When CoIn2O4 (Fd-3m) is calculated with PBE+U, the volume of the conventional unit cell is 741.4 Å³, the number of atoms in the cell is 56 and the volume per atom is 13.24 Å³.
We ran r2SCAN+rVV10 on BaCaPd (Pmma) and found that its volume of the conventional unit cell (Z = 2) is 205.1 Å³.
We ran MACE-MPA-0+D3(BJ) (machine-learned potential) on Na3AuO2 (R-3c) and found that its unit-cell volume (hexagonal axes) is 560.6 Å³ and its number of formula units Z is 6.
We ran DFT (r2SCAN) on SnGe2 (P63/mmc) and found that its volume of the conventional unit cell is 134.9 Å³ and its number of atoms in the cell is 6.